We ran PET-MAD-S 1.6 (machine-learned potential) on Li2Pb2Mg2O5 in P-3m1 and found that its unit cell volume is 130.8 Å³ and its number of formula units Z is 1.
When Cu3AgO2 in R-3m is calculated with optB88-vdW, the unit cell volume (hexagonal axes) is 263.0 Å³ and the number of atoms in the cell is 18.
We ran vdW-DF-C09 on MgK₂SiS₄ in No. 121 and found that its unit cell volume (Z = 2) is 359.8 Å³.
We ran r2SCAN+rVV10 on C2H4Ba2F2O6S2 in P21/c and found that its unit cell volume (36 atoms) is 461.9 Å³.
We ran AM05 on V₂SrBa₂O₈ in No. 166 and found that its unit cell volume (hexagonal axes) is 595.8 Å³ and its number of formula units Z is 3.
We ran DFT (PBEsol) on Hf₄CP₄ in No. 139 and found that its unit cell volume is 419.4 Å³ and its number of formula units Z is 2.
We ran DFT (r2SCAN) on NiFeSi in No. 62 and found that its unit cell volume is 136.7 Å³, its number of formula units Z is 4 and its volume per atom is 11.39 Å³.
We ran r2SCAN+rVV10 on La₃NTe in No. 194 and found that its unit cell volume is 252.8 Å³ and its number of atoms in the cell is 10.
When NiZrSi₂ in No. 31 is calculated with SevenNet-0 (machine-learned potential), the unit cell volume (Z = 2) is 115.5 Å³.
When Mn6Si2B in P-62m is calculated with DFT (r2SCAN), the unit cell volume is 107.5 Å³ and the number of atoms in the cell is 9.
When GaBiPbTe₄ in No. 119 is calculated with DFT (PBEsol), the unit cell volume is 466.8 Å³ and the number of formula units Z is 2.
We ran DFT (r2SCAN) on SnTlSbSe₃ in No. 173 and found that its unit cell volume is 384.4 Å³ and its number of atoms in the cell is 12.
We ran DFT (PBEsol) on SnNiSc in No. 62 and found that its unit cell volume (Z = 4) is 210.7 Å³.
When rhombohedral SbI3 in R-3 is calculated with HSE06+D3, the unit cell volume (hexagonal axes, 24 atoms) is 928.1 Å³.
When SnPb₃S₄ in No. 166 is calculated with PET-MAD-S 1.6 (machine-learned potential), the unit cell volume (hexagonal axes) is 631.2 Å³, the number of formula units Z is 3 and the volume per atom is 26.30 Å³.
When Pd₂Rb₂S₃ in No. 69 is calculated with r2SCAN+rVV10, the unit cell volume is 1417 Å³, the number of atoms in the cell is 56 and the volume per atom is 25.31 Å³.
When rock-salt titanium carbide in No. 225 is calculated with DFT (r2SCAN), the unit cell volume (Z = 4) is 81.35 Å³.
We ran MACE-MPA-0 (machine-learned potential) on Al₃RhCo in No. 156 and found that its unit cell volume (5 atoms) is 73.59 Å³.
We ran r2SCAN+rVV10 on ordered In₀.₈₇₅Al₀.₁₂₅P in No. 216 and found that its unit cell volume is 1587 Å³, its number of atoms in the cell is 64 and its volume per atom is 24.79 Å³.
When AgTh₃C in No. 63 is calculated with DFT (r2SCAN), the unit cell volume is 500.4 Å³ and the number of formula units Z is 4.
We ran Stillinger-Weber (force field) on Hg₃Se₂Te in No. 44 and found that its unit cell volume is 358.8 Å³ and its number of formula units Z is 2.
When Pa3Si in Pm-3m is calculated with DFT (r2SCAN), the unit cell volume (Z = 1) is 87.60 Å³.
We ran DFT (r2SCAN) on Ga₄InAs₅ in No. 160 and found that its unit cell volume (hexagonal axes) is 716.2 Å³, its number of formula units Z is 3 and its volume per atom is 23.87 Å³.
We ran PET-MAD-S 1.6 (machine-learned potential) on MoTi₃Si₂ in No. 42 and found that its unit cell volume is 361.6 Å³ and its number of formula units Z is 4.
When LaO₂ in No. 71 is calculated with hybrid DFT (HSE06), the unit cell volume (12 atoms) is 197.3 Å³.
We ran rVV10 on laitakarite (Bi₄Se₂S) and found that its unit cell volume (hexagonal axes) is 651.3 Å³ and its number of atoms in the cell is 21.
We ran GAM on InGa5ScSb7 in R3m and found that its unit cell volume (hexagonal axes, 42 atoms) is 1407 Å³ and its volume per atom is 33.49 Å³.
We ran MACE-MPA-0 (machine-learned potential) on Sn₄PbMgSeS₅ in No. 6 and found that its unit cell volume (12 atoms) is 303.3 Å³.
When Au in Fm-3m is calculated with DFT (LDA), the unit cell volume (4 atoms) is 66.60 Å³.
When WSc₂O₆ in No. 136 is calculated with DFT (r2SCAN), the unit cell volume is 211.0 Å³ and the number of formula units Z is 2.
We ran r2SCAN+rVV10 on Zr₂CaPbO₆ in No. 65 and found that its unit cell volume is 272.0 Å³, its number of atoms in the cell is 20 and its volume per atom is 13.60 Å³.
We ran DFT (PBEsol) on Al3GaTeSeS2 in Pm (remark: doubtful) and found that its unit cell volume is 206.2 Å³ and its number of atoms in the cell is 8.